Simulation summary

When monoclinic Y<sub>2</sub>Ti<sub>4</sub>Zn<sub>3</sub>N<sub>3</sub> (space group #15) is calculated with DFT (r2SCAN), the unit cell volume (Z = 4) is 690.2 Å³.

We ran r²SCAN+rVV10 on Hf2TeO6 (space group P-1) and found that its unit cell volume is 897.8 Å³, its number of atoms in the cell is 72 and its volume per atom is 12.47 Å³.

When tetragonal Hf<sub>3</sub>Ni (space group #123) is calculated with MACE-MPA-0 (machine-learned potential), the unit cell volume is 76.36 Å³ and the number of atoms in the cell is 4.

We ran SevenNet-0 (machine-learned potential) on tetragonal MgScLuO<sub>4</sub> (space group #107) and found that its unit cell volume is 160.0 Å³ and its number of formula units Z is 2.

When VGaF3 (space group Pm-3m) is calculated with DFT (r2SCAN), the unit cell volume is 69.73 Å³ and the number of formula units Z is 1.

When tetragonal NaAlSe<sub>2</sub> (space group #122) is calculated with DFT (r2SCAN), the unit cell volume is 418.7 Å³, the number of atoms in the cell is 16 and the volume per atom is 26.17 Å³.

We ran hybrid DFT (HSE06) on monoclinic CsKAu<sub>2</sub>Cl<sub>8</sub> (space group #5) and found that its unit cell volume is 777.7 Å³ and its number of formula units Z is 2.

We ran DFT (PBEsol) on tetragonal B<sub>2</sub>In<sub>3</sub>N<sub>4</sub>P (space group #119) and found that its unit cell volume (Z = 2) is 249.2 Å³.

When orthorhombic La<sub>2</sub>Ag<sub>3</sub>AuSi<sub>4</sub> (space group #21) is calculated with BEEF-vdW, the unit cell volume is 402.8 Å³ and the number of atoms in the cell is 20.

When LaAg7O12 (space group Im-3) is calculated with MACE-MPA-0 (machine-learned potential), the unit cell volume (Z = 2) is 506.4 Å³.

We ran vdW-DF2 on NbV4Si3 (space group I4/mcm) and found that its unit cell volume (Z = 4) is 468.0 Å³.

We ran DFT (PBE) on half-Heusler TiNiSi and found that its unit cell volume is 173.3 Å³, its number of atoms in the cell is 12 and its volume per atom is 14.44 Å³.

We ran PET-OMat-S (machine-learned potential) on rhombohedral Ta<sub>2</sub>V<sub>3</sub>Fe (space group #166) and found that its unit cell volume (hexagonal axes) is 262.4 Å³ and its number of formula units Z is 3.

When rhombohedral NaN<sub>3</sub> is calculated with PET-OMat-S (machine-learned potential), the unit cell volume (hexagonal axes, 12 atoms) is 182.5 Å³.

When NaP3 (space group R-3m) is calculated with PET-OMat-S (machine-learned potential) (remark: doubtful: it relaxed to a cell whose proportions differ from the given one's by over 8%), the unit cell volume (hexagonal axes, Z = 3) is 390.1 Å³ and the volume per atom is 32.51 Å³.

We ran r²SCAN+U on Pu2NaCl8 (space group P-1, #2) and found that its unit cell volume (11 atoms) is 317.8 Å³.